| Formula | Symmetry | Theory | Cell volume [Å³] | Number of formula units Z |
|---|---|---|---|---|
| CsIn2KO2 | Cm | MACE-MPA-0 (machine-learned potential) | 331.3 | 2 |